DFT results

When Ac3O4I (P4/mmm) is calculated with r2SCAN, the √⟨u²⟩ per Cartesian component for Ac at 0 K is 0.029 Å, the √⟨u²⟩ per Cartesian component for O at 0 K is 0.059 Å and the √⟨u²⟩ per Cartesian component for I at 0 K is 0.050 Å.